First-principles data

Calculations on Co [Fm-3m] with EAM (force field) yield a unit cell volume (4 atoms) of 45.29 Å³ and a volume per atom of 11.32 Å³. Calculations on Sr2NI [R-3m] with r2SCAN+rVV10 yield a unit cell volume (hexagonal axes, Z = 3) of 319.0 Å³.